[r2SCAN] LaScGe2 (space group Pnma): average partial charge on lanthanum by Bader partitioning = 1.40 e, average partial charge on scandium by Bader partitioning = 1.31 e, average partial charge on germanium by Bader partitioning = -1.36 e
[r2SCAN+rVV10] monoclinic Na3Np2ScSe6 (space group #12): average partial charge on sodium by Bader partitioning = 0.86 e, average partial charge on scandium by Bader partitioning = 1.81 e, average partial charge on neptunium by Bader partitioning = 1.78 e, average partial charge on selenium by Bader partitioning = -1.33 e